Computed values

| crystal | space group | functional | remark | result |
|---|---|---|---|---|
| Ga3Al2P5 | R3m | PET-OMat-S (machine-learned potential) | - | unit cell volume (hexagonal axes) 626.1 Å³; number of formula units Z 3 |
| tetragonal Rh2NbSn | #139 | DFT-r2SCAN | - | unit cell volume 129.0 Å³; number of atoms in the cell 8 |
| In2GaSb2As | P3m1 | DFT-PBEsol | - | unit cell volume (6 atoms) 182.7 Å³; volume per atom 30.46 Å³ |
| tetragonal CsPtAu2Ga4 | #123 | r2SCAN+rVV10 | - | unit cell volume 183.3 Å³; number of formula units Z 1; volume per atom 22.91 Å³ |
| tetragonal V2NiCu | #123 | DFT-PBEsol | - | unit cell volume (4 atoms) 47.01 Å³; volume per atom 11.75 Å³ |
| monoclinic SnPO3Cl3 | #12 | DFT-r2SCAN | - | unit cell volume (Z = 4) 691.8 Å³ |
| tetragonal Ba2TiGeO6 | #123 | DFT-HSE06 | - | unit cell volume 122.2 Å³; number of formula units Z 1 |
| CdAs2 | I4122 | DFT-PBEsol | - | unit cell volume 296.2 Å³; number of atoms in the cell 12 |
| trigonal CsTl4BrCl4 | #164 | DFT-r2SCAN | - | unit cell volume 357.1 Å³; number of atoms in the cell 10; volume per atom 35.71 Å³ |
| cubic HfIrCuAl | #216 | MS0 | - | unit cell volume 240.0 Å³; number of formula units Z 4 |
| orthorhombic Au2B | #58 | DFT-HSE06 | - | unit cell volume 92.70 Å³; number of formula units Z 2 |
| tetragonal Lu3PdNi2 | #123 | MACE-MPA-0 (machine-learned potential) | - | unit cell volume (Z = 1) 113.5 Å³ |
| tetragonal Mn2Ni2Cu | #107 | DFT-r2SCAN | - | unit cell volume (Z = 2) 121.5 Å³ |
| C9H10N2S | P-1 | r2SCAN+rVV10 | - | unit cell volume (44 atoms) 399.5 Å³ |
| orthorhombic ScNiGa2 | #63 | DFT-r2SCAN | - | unit cell volume 244.6 Å³; number of formula units Z 4 |
| tetragonal Ta4Re | #87 | DFT-PBEsol | - | unit cell volume (Z = 2) 169.5 Å³ |
| hexagonal In2PI | #187 | rev-vdW-DF2 | - | unit cell volume 295.7 Å³; number of formula units Z 2 |
| FeAu2Al2 | I4/mmm | DFT-r2SCAN | - | unit cell volume 145.5 Å³; number of atoms in the cell 10; volume per atom 14.55 Å³ |
| orthorhombic SnSiO4 | #47 | DFT-r2SCAN | - | unit cell volume 121.0 Å³; number of formula units Z 2 |
| orthorhombic Cs2AuSb | #63 | PBEsol+D3(BJ) | doubtful: it relaxed to a cell whose proportions differ from the given one's by over 8% | unit cell volume 570.7 Å³; number of atoms in the cell 16 |
| orthorhombic Rb2Se3 | #36 | PET-OMAD-S (machine-learned potential) | - | unit cell volume (20 atoms) 643.1 Å³; volume per atom 32.16 Å³ |
| Ag2GeTe3 | Cc | r2SCAN+rVV10 | - | unit cell volume 690.2 Å³; number of atoms in the cell 24; volume per atom 28.76 Å³ |
| trigonal SnBi2Sb2Te7 | #164 | PET-OMat-S+D3(BJ) (machine-learned potential) | - | unit cell volume 389.8 Å³; number of atoms in the cell 12 |
| AlGaTe5 | I-4 | PBEsol+D3(BJ)-ATM | - | unit cell volume 395.1 Å³; number of formula units Z 2 |